Computed values

NiFe3O5F (P21)
functional: r2SCAN+U
unit cell volume (Z = 2): 205.0 Å³
volume per atom: 10.25 Å³

Hf2Ag (I4/mmm)
functional: r2SCAN+rVV10
unit cell volume: 120.9 Å³
number of formula units Z: 2

RuPd (P4/mmm)
functional: PBEsol
unit cell volume (Z = 1): 27.86 Å³

pyrochlore Pb2Pr2O7
functional: r2SCAN
unit cell volume (88 atoms): 1312 Å³

α-cristobalite SiO2
functional: PET-OMat-S (machine-learned potential)
unit cell volume (12 atoms): 183.9 Å³

Ge1 Te4 Tm2 (P2/c)
functional: r2SCAN+rVV10
unit cell volume: 440.2 Å³
number of atoms in the cell: 14
volume per atom: 31.44 Å³

O5 Si1 V2 (I4_1/amd)
functional: r2SCANh
unit cell volume (Z = 4): 355.5 Å³

Ac1 P1 (Fm-3m)
functional: HSE06
unit cell volume (8 atoms): 249.0 Å³
volume per atom: 31.12 Å³